First-principles data

AcMg6In2 [P4/mmm] was studied in r2SCAN meta-GGA, where its convex hull distance ΔE_hull equals 18 meV atom⁻¹, its cohesive energy per atom equals 2.31 eV per atom, its electronic DOS g(EF) equals 0.34 per eV per atom, its bare linear specific-heat coefficient γb equals 7.11 mJ/(mol K²), its density equals 4.33 g/cm^3 and its DFT+SOC formation energy equals -0.243 eV per atom.
Within r2SCAN meta-GGA, Rh₁₄IrCu [Amm2] is found to have a convex hull distance ΔE_hull of 42 meV atom⁻¹, a cohesive energy per atom of 5.41 eV per atom, an electronic DOS g(EF) of 1.41 per eV per atom, a bare linear specific-heat coefficient γb of 53.1 mJ/(mol K²), a density of 12.88 g/cm^3 and a DFT+SOC formation energy of 0.033 eV per atom.
Ca₂MgIn₂ [C2/m] was studied in r2SCAN meta-GGA, where its convex hull distance ΔE_hull equals 39 meV atom⁻¹, its cohesive energy per atom equals 2.58 eV per atom, its electronic DOS g(EF) equals 0.52 per eV per atom, its bare linear specific-heat coefficient γb equals 6.10 mJ/(mol K²) and its density equals 3.81 g/cm^3.
Within r2SCAN meta-GGA, Lu₁₅ZrO₂₄ [C2] is found to have a convex hull distance ΔE_hull of 31 meV atom⁻¹, a cohesive energy per atom of 7.27 eV per atom, an electronic DOS g(EF) of 0.18 per eV per atom, a bare linear specific-heat coefficient γb of 16.8 mJ/(mol K²) and a density of 9.28 g/cm^3.
YCoNiB₂ [I-4m2] was studied in r2SCAN meta-GGA, where its convex hull distance ΔE_hull equals 50 meV atom⁻¹, its cohesive energy per atom equals 5.69 eV per atom, its electronic DOS g(EF) equals 0.42 per eV per atom, its bare linear specific-heat coefficient γb equals 5.00 mJ/(mol K²) and its density equals 6.47 g/cm^3.
Within r2SCAN meta-GGA, La₂MgPd₄P₃ [P-4m2] is found to have a convex hull distance ΔE_hull of 114 meV atom⁻¹, a cohesive energy per atom of 4.65 eV per atom, an electronic DOS g(EF) of 0.46 per eV per atom, a bare linear specific-heat coefficient γb of 10.9 mJ/(mol K²) and a density of 7.37 g/cm^3.
Y2Pd5Au5 [C2/m] was studied in r2SCAN meta-GGA, where its convex hull distance ΔE_hull equals 30 meV atom⁻¹, its cohesive energy per atom equals 4.43 eV per atom, its electronic DOS g(EF) equals 0.28 per eV per atom, its bare linear specific-heat coefficient γb equals 7.8 mJ/(mol K²), its density equals 13.32 g/cm^3 and its DFT+SOC formation energy equals -0.614 eV per atom.
CaMg₄Ag₅ [P4/mmm] was studied in r2SCAN meta-GGA, where its convex hull distance ΔE_hull equals 24 meV atom⁻¹, its cohesive energy per atom equals 2.53 eV per atom, its electronic DOS g(EF) equals 0.35 per eV per atom, its bare linear specific-heat coefficient γb equals 8.4 mJ/(mol K²) and its density equals 5.80 g/cm^3.
Ti₂Ni [I4/mcm] was studied in r2SCAN meta-GGA, where its convex hull distance ΔE_hull equals 10 meV atom⁻¹, its cohesive energy per atom equals 4.94 eV per atom, its electronic DOS g(EF) equals 0.97 per eV per atom, its bare linear specific-heat coefficient γb equals 6.90 mJ/(mol K²) and its density equals 5.72 g/cm^3.
Mg₇Zr [Fm-3m] was studied in r2SCAN meta-GGA, where its convex hull distance ΔE_hull equals 53 meV atom⁻¹, its cohesive energy per atom equals 2.16 eV per atom, its electronic DOS g(EF) equals 0.58 per eV per atom, its bare linear specific-heat coefficient γb equals 10.88 mJ/(mol K²) and its density equals 2.40 g/cm^3.
Pd₃In₂Bi₂ [R-3m] was studied in r2SCAN+rVV10, where its convex hull distance ΔE_hull equals 54 meV atom⁻¹, its cohesive energy per atom equals 3.76 eV per atom, its electronic DOS g(EF) equals 0.39 per eV per atom, its bare linear specific-heat coefficient γb equals 6.44 mJ/(mol K²), its density equals 10.63 g/cm^3 and its DFT+SOC formation energy equals -0.357 eV per atom.
Within r2SCAN meta-GGA, Ca₂CoPtN [P4/mmm] is found to have a convex hull distance ΔE_hull of 43 meV atom⁻¹, a cohesive energy per atom of 4.64 eV per atom, an electronic DOS g(EF) of 0.03 per eV per atom, a bare linear specific-heat coefficient γb of 0.40 mJ/(mol K²), a density of 6.63 g/cm^3 and a DFT+SOC formation energy of -0.740 eV per atom.
NbVGeC [P-3m1] was studied in r2SCAN meta-GGA, where its convex hull distance ΔE_hull equals 41 meV atom⁻¹, its cohesive energy per atom equals 6.18 eV per atom, its electronic DOS g(EF) equals 0.50 per eV per atom, its bare linear specific-heat coefficient γb equals 4.72 mJ/(mol K²) and its density equals 7.25 g/cm^3.
Ni2Pd6Au [C2/m] was studied in r2SCAN meta-GGA, where its convex hull distance ΔE_hull equals 15 meV atom⁻¹, its cohesive energy per atom equals 4.17 eV per atom, its electronic DOS g(EF) equals 0.73 per eV per atom, its bare linear specific-heat coefficient γb equals 15.39 mJ/(mol K²), its density equals 12.16 g/cm^3 and its DFT+SOC formation energy equals -0.028 eV per atom.
TaCoGa₅ [P4/mmm] was studied in r2SCAN meta-GGA, where its convex hull distance ΔE_hull equals 87 meV atom⁻¹, its cohesive energy per atom equals 3.97 eV per atom, its electronic DOS g(EF) equals 0.37 per eV per atom, its bare linear specific-heat coefficient γb equals 6.02 mJ/(mol K²), its density equals 9.23 g/cm^3 and its DFT+SOC formation energy equals -0.128 eV per atom.
Within r2SCAN+rVV10, La₄Y₃MgTe₈ [R-3m] is found to have a convex hull distance ΔE_hull of 59 meV atom⁻¹, a cohesive energy per atom of 4.84 eV per atom, an electronic DOS g(EF) of 0.63 per eV per atom, a bare linear specific-heat coefficient γb of 23.8 mJ/(mol K²), a density of 6.26 g/cm^3 and a DFT+SOC formation energy of -1.591 eV per atom.